DFT results

## Ag2CdZn3Ga2S8 (P1), Si on Ga's site, site 1a at 0.98 0.99 0.51
HSE06 hybrid DFT results
E(+/0) - E$_{VBM}$: 2.63 eV
E$_{CBM}$ - E(+/0): 0.04 eV

## PrCsS$_{2}$ (R-3m, No. 166), vacancy on the S sublattice
DD-RSH-CAM results
remark: further charges may be stable; 4f levels left out
E(2+/+) - E$_{VBM}$: 2.76 eV
E$_{CBM}$ - E(2+/+): 0.95 eV

## BaSrMgSi2O7 (P21), Li on Sr's site
HSE06 hybrid DFT results
remark: further charges may be stable
E(0/-) - E$_{VBM}$: 0.88 eV
E$_{CBM}$ - E(0/-): 5.41 eV

## Ag2GaAlS4 (I-4), Si on Ga's site
r2SCAN with HSE06 band edges results
remark: further charges may be stable
E(+/-) - E$_{VBM}$: 2.62 eV
E$_{CBM}$ - E(+/-): 0.09 eV

## 4H-SiC (P63mc), P on C's site next to interstitial C
r2SCAN meta-GGA results
E(2+/+) - E$_{VBM}$: 0.86 eV

## ordered Sr$_{0.75}$Ca$_{0.25}$O (Cmmm, No. 65), native O interstitial
HSE06 hybrid DFT results
E(0/2-) - E$_{VBM}$: 3.08 eV
E$_{CBM}$ - E(0/2-): 1.73 eV

## double perovskite TaNdSr$_{2}$O$_{6}$, vacancy on the Ta sublattice
HSE06 hybrid DFT results
remark: 4f levels left out
E(3-/5-) - E$_{VBM}$: 2.40 eV
E$_{CBM}$ - E(3-/5-): 2.88 eV

## 1T-ZrS$_{2}$, Sc at the Zr position
HSE06 hybrid DFT results
E(0/-) - E$_{VBM}$: 0.02 eV
E$_{CBM}$ - E(0/-): 1.69 eV

## sinoite (Si$_{2}$N$_{2}$O), P at the Si position next to F at the O position
PBE0 results
remark: some electrons of F_O–P_Si(-4) may be the host's own; F_O–P_Si(-4) may not be converged
E(2-/4-) - E$_{VBM}$: 6.36 eV

## CuY$_{3}$O$_{6}$ (P-1, No. 2), Cu antisite on the Y site, Wyckoff position 2i (0.39, 0.47, 0.73)
r2SCAN with HSE06 band edges results
remark: further charges may be stable
E(0/-) - E$_{VBM}$: 2.07 eV
E$_{CBM}$ - E(0/-): 0.19 eV

## ordered Mg$_{0.5}$Hg$_{0.5}$Se (P3m1, No. 156), Li at the Mg position
r2SCAN+rVV10 with HSE06 band edges results
E(0/-) - E$_{VBM}$: 0.06 eV
E$_{CBM}$ - E(0/-): 1.08 eV

## wurtzite AlN (P6$_{3}$mc, No. 186), vacancy on the N sublattice next to Zn at the Al position
PBE0 results
E(2+/+) - E$_{VBM}$: 1.76 eV
E(+/0) - E$_{VBM}$: 1.83 eV
E(0/-) - E$_{VBM}$: 5.26 eV
E(-/2-) - E$_{VBM}$: 5.83 eV